Computed values

With DFT (r2SCAN), we obtain for hexagonal cobaltous sulfide a states at the Fermi level per eV per atom of its element (Co 3d) of 0.70 and a states at the Fermi level per eV per atom of its element (S 3p) of 0.31.
Calculations on Rh2CrGe [Fm-3m] with DFT (r2SCAN) yield a states at the Fermi level per eV per atom of its element (Rh 4d) of 0.44, a states at the Fermi level per eV per atom of its element (Cr 3d) of 0.74, a states at the Fermi level per eV per atom of its element (Ge 4s) of 0.013 and a states at the Fermi level per eV per atom of its element (Ge 4p) of 0.20.
Calculations on FeCu5 [C2/m] with DFT (r2SCAN) yield a states at the Fermi level per eV per atom of its element (Fe 3d) of 1.18 and a states at the Fermi level per eV per atom of its element (Cu 3d) of 0.13.
Calculations on Ra4Au [Pm-3m] with DFT (r2SCAN) yield a states at the Fermi level per eV per atom of its element (Ra 6d) of 0.46 and a states at the Fermi level per eV per atom of its element (Au 5d) of 0.016.
Calculations on Sc3NbCo4 [I4/mmm] with DFT (r2SCAN) yield a states at the Fermi level per eV per atom of its element (Sc 3d) of 0.25, a states at the Fermi level per eV per atom of its element (Nb 4d) of 0.76 and a states at the Fermi level per eV per atom of its element (Co 3d) of 0.17.
Calculations on Sr3Zn3Ga [C2/m] with DFT (r2SCAN) yield a states at the Fermi level per eV per atom of its element (Sr 4d) of 0.82, a states at the Fermi level per eV per atom of its element (Zn 3d) of 0.008, a states at the Fermi level per eV per atom of its element (Ga 4s) of 0.024 and a states at the Fermi level per eV per atom of its element (Ga 4p) of 0.68.
With DFT (r2SCAN), we obtain for RhPt3Zn4 [P4/mmm] a states at the Fermi level per eV per atom of its element (Rh 4d) of 0.20, a states at the Fermi level per eV per atom of its element (Pt 5d) of 0.16 and a states at the Fermi level per eV per atom of its element (Zn 3d) of 0.007.
With DFT (r2SCAN), we obtain for Pd5InBi2 [I4/mmm] a states at the Fermi level per eV per atom of its element (Pd 4d) of 0.24, a states at the Fermi level per eV per atom of its element (In 5s) of 0.11, a states at the Fermi level per eV per atom of its element (In 5p) of 0.23, a states at the Fermi level per eV per atom of its element (Bi 6s) of 0.040 and a states at the Fermi level per eV per atom of its element (Bi 6p) of 0.37.
With DFT (r2SCAN), we obtain for MgPd9In2 [P4/mmm] a states at the Fermi level per eV per atom of its element (Pd 4d) of 0.90, a states at the Fermi level per eV per atom of its element (In 5s) of 0.24 and a states at the Fermi level per eV per atom of its element (In 5p) of 0.18.
Calculations on CeCu6O8Br [Fm-3m] with DFT (r2SCAN) yield a states at the Fermi level per eV per atom of its element (Ce 5d) of 0.007, a states at the Fermi level per eV per atom of its element (Ce 4f) of 0.014, a states at the Fermi level per eV per atom of its element (Cu 3d) of 0.10, a states at the Fermi level per eV per atom of its element (O 2p) of 0.091 and a states at the Fermi level per eV per atom of its element (Br 4p) of 0.008.
Calculations on Sr4AuIn [Pnma] with DFT (r2SCAN) yield a states at the Fermi level per eV per atom of its element (Sr 4d) of 0.56, a states at the Fermi level per eV per atom of its element (Au 5d) of 0.027, a states at the Fermi level per eV per atom of its element (In 5s) of 0.035 and a states at the Fermi level per eV per atom of its element (In 5p) of 1.03.
Calculations on CaLaPd2Zn2 [P-3m1] with DFT (r2SCAN) yield a states at the Fermi level per eV per atom of its element (Ca 3d) of 0.53, a states at the Fermi level per eV per atom of its element (La 5d) of 1.59, a states at the Fermi level per eV per atom of its element (La 4f) of 0.092, a states at the Fermi level per eV per atom of its element (Pd 4d) of 0.17 and a states at the Fermi level per eV per atom of its element (Zn 3d) of 0.008.